First-principles data

At the DFT (r2SCAN) level, LaPd9Bi2 (space group P4/mmm) shows an interband ε2 (3 eV) of 14 and an interband ε2 (5 eV) of 8.1.

At the DFT (r2SCAN) level, Ba2Sr5Ca4 (space group C2/m) shows a density of 2.51 g/cm³.

According to DFT (r2SCAN), a LiPd6In8(11-20) slab (space group R-3) has a work function of 4.0 eV.

According to strained cells' levels (r2SCAN, without spin-orbit coupling), YBiTe3 (space group R-3m) (temperature: 600, bands: hse06, carriers: holes, doping: 19) has a holes' deformation potential of 1.7 eV.

At the r2SCAN+U level, V2MoF8 (space group C2/m) shows a quadrupole coupling size (Mo) of 1.92 MHz and a highest NQR line (Mo) of 0.562 MHz.

According to DFT (r2SCAN), the 119Sn Mössbauer parameters of YV6Sn4Ge2 (space group P6/mmm) has a mean isomer shift against CaSnO3 or SnO2 of 1.82 mm/s.

At the r2SCAN+rVV10 with HSE06 band edges level, Pnma LaYO3(100) on I-42d CuAlTe2(110) shows a valence offset (film less substrate) of -2.63 eV and a conduction offset (film less substrate) of 1.61 eV.

At the hybrid DFT (HSE06) level, CuAuGa2Te4 (space group Pc) shows a net magnetic moment of 0.0 μB/atom.

According to r2SCAN+rVV10, Pnma CaTiO3(100) on I-42d CuInS2(110), fit 2 has a work of separation of 1.09 J/m², a shortest distance across of 2.07 Å and an interface dipole of -1.10 eV.

According to DFT-PBEsol, Cs2PtAs2 (space group Cmcm) has a formation energy of -0.5 eV/atom.

According to HISS, Ta8N (space group P42/mnm) has a density of states within about 0.4 eV of the Fermi level of 0.584 states/eV per atom.

According to DFT (r2SCAN), SrNi6Ge4 (space group P-6m2) has an elastic constant (C11) of 217 GPa, an elastic constant (C12) of 113 GPa, an elastic constant (C13) of 106 GPa, an elastic constant (C33) of 213 GPa and an elastic constant (C44) of 61.0 GPa.

According to HSE12s, Y3Zn9Al2 (space group C2/m) has a density of states within about 0.4 eV of the Fermi level of 0.390 states/eV per atom.

According to DFT (r2SCAN), La5ZnPb3 (space group P63/mcm) has a states at the Fermi level per eV per atom of its element (La 5d) of 1.03, a states at the Fermi level per eV per atom of its element (La 4f) of 0.096, a states at the Fermi level per eV per atom of its element (Zn 3d) of 0.005, a states at the Fermi level per eV per atom of its element (Pb 6s) of 0.012 and a states at the Fermi level per eV per atom of its element (Pb 6p) of 0.19.

At the r2SCAN + SOC level, Cu2CdSiTeS3 (space group Cm) (remark: The undoped crystal's own electrons and holes change the coefficient by 10 μV/K or more up to 10¹⁸ per cm³ at 900 K, and the second set's often at heavier doping and lower temperature too. Those values hang on the gap, and on giving electrons and holes the same relaxation time. r2SCAN usually makes a gap too narrow. HSE06 gives these bands a gap of 1.70 eV) shows a undoped conductivity over relaxation time (best conducting, 600 K) of 0.00046 ×10¹⁸ per Ω m s, a undoped conductivity over relaxation time (best conducting, 900 K) of 0.024 ×10¹⁸ per Ω m s, a undoped conductivity over relaxation time (second, 600 K) of 0.00032 ×10¹⁸ per Ω m s, a undoped conductivity over relaxation time (second, 900 K) of 0.015 ×10¹⁸ per Ω m s, a undoped conductivity over relaxation time (third, 600 K) of 0.00028 ×10¹⁸ per Ω m s and a undoped conductivity over relaxation time (third, 900 K) of 0.013 ×10¹⁸ per Ω m s.

At the DFT-PBEsol level, K2NaLiSSe (space group Pmm2) shows a lowest optical phonon at the zone centre (negative if imaginary) of 80.33 cm⁻¹, a mean electronic relative permittivity of 3.831 and a long-wavelength refractive index (mean over directions) of 1.957.